Compound & Space group & Theory & Unit cell volume (Z = 2) [Å³] & Volume per atom [Å³] \\
\hline
AgCuZnSiS4 & I-4 & HSE & 313.7 & 19.60 \\